Simulation summary

PET-OMATPES (a learned potential that was trained on r²SCAN), at its own relaxed structure and not DFT's gives alpha-NaVO3 (C2/c) a formation energy of -2.45 eV/atom. As measured, it has a formation enthalpy of -1145 kJ/mol (monoclinic, 298 K).
r2SCAN predicts that ZnCO$_3$ (Pnma) has a hole mass (along b) of 2.6 m_e, a hole mass (along c) of 2.8 m_e and a hole mass (along a) of 39 m_e.